{"formula": "orthorhombic AgCo2Ni", "sg": "Pmm2", "xc": "PBE", "remark": "another spin order may be lower", "magnetic moment [μB per formula unit]": 4.06}